| Crystal | Space group | Method | Fermi velocity [10⁵ m/s] | Lowest plasma frequency of any direction [eV] | Resistivity times mean free path [10⁻¹⁶ Ω m²] | Resistivity times mean free path, along the best axis [10⁻¹⁶ Ω m²] | Resistivity times mean free path, along the worst axis [10⁻¹⁶ Ω m²] | Highest plasma frequency of any direction [eV] |
|---|---|---|---|---|---|---|---|---|
| Ti<sub>2</sub>Mo<sub>3</sub>Si<sub>3</sub> | No. 1 | r²SCAN+rVV10 | 1.99 | 1.78 | 29.5 | 27.1 | 32.3 | 2.01 |